{"compound": "F₈Li₂SrY", "space_group": "#82", "method": "r2SCAN", "energy above the convex hull [meV per atom]": 92, "E_coh [eV per atom]": 4.88, "density of states at the Fermi energy [per eV per atom]": 0.85, "unrenormalized Sommerfeld coefficient γ_0 [mJ/(mol K²)]": 24.1, "ρ_calc [g/cm3]": 3.67}
{"compound": "Sc6MnAl2", "space_group": "P-62m", "method": "r2SCAN", "energy above the convex hull [meV per atom]": 57, "E_coh [eV per atom]": 4.07, "density of states at the Fermi energy [per eV per atom]": 0.94, "unrenormalized Sommerfeld coefficient γ_0 [mJ/(mol K²)]": 19.89, "ρ_calc [g/cm3]": 3.22}
{"compound": "C₆TiV₅", "space_group": "#12", "method": "r2SCAN", "energy above the convex hull [meV per atom]": 60, "E_coh [eV per atom]": 6.75, "density of states at the Fermi energy [per eV per atom]": 0.51, "unrenormalized Sommerfeld coefficient γ_0 [mJ/(mol K²)]": 14.5, "ρ_calc [g/cm3]": 5.71}
{"compound": "GeLaMg", "space_group": "#129", "method": "r2SCAN", "energy above the convex hull [meV per atom]": 1, "E_coh [eV per atom]": 3.89, "density of states at the Fermi energy [per eV per atom]": 0.30, "unrenormalized Sommerfeld coefficient γ_0 [mJ/(mol K²)]": 2.10, "ρ_calc [g/cm3]": 5.26}
{"compound": "GaNSr", "space_group": "#129", "method": "r2SCAN", "energy above the convex hull [meV per atom]": 22, "E_coh [eV per atom]": 3.86, "density of states at the Fermi energy [per eV per atom]": 0.17, "unrenormalized Sommerfeld coefficient γ_0 [mJ/(mol K²)]": 1.20, "ρ_calc [g/cm3]": 5.08}
{"compound": "CH₃NH₃PoI₃", "space_group": "#6", "method": "r2SCAN", "energy above the convex hull [meV per atom]": 58, "E_coh [eV per atom]": 2.99, "density of states at the Fermi energy [per eV per atom]": 0.10, "unrenormalized Sommerfeld coefficient γ_0 [mJ/(mol K²)]": 2.9, "ρ_calc [g/cm3]": 4.01, "formation energy per atom including spin-orbit coupling [eV per atom]": -0.304}
{"compound": "Al₂CaMgPd₂", "space_group": "#164", "method": "r2SCAN", "energy above the convex hull [meV per atom]": 62, "E_coh [eV per atom]": 3.87, "density of states at the Fermi energy [per eV per atom]": 0.41, "unrenormalized Sommerfeld coefficient γ_0 [mJ/(mol K²)]": 5.76, "ρ_calc [g/cm3]": 4.71}
{"compound": "InTiZn₂", "space_group": "#123", "method": "r2SCAN", "energy above the convex hull [meV per atom]": 0.0, "E_coh [eV per atom]": 2.73, "density of states at the Fermi energy [per eV per atom]": 0.42, "unrenormalized Sommerfeld coefficient γ_0 [mJ/(mol K²)]": 3.92, "ρ_calc [g/cm3]": 7.39}